1. Na2NbI6 (R-3, no. 148): r2SCAN+rVV10 me* in the ab plane 1.6 m0, electron effective mass along [001] 2.2 m0
2. CaAgBi (P63mc, no. 186), H_i defect: HSE06 hybrid DFT (0/1−) defect level above the top of the valence band 0.00 eV, (0/1−) defect level below the bottom of the conduction band 0.13 eV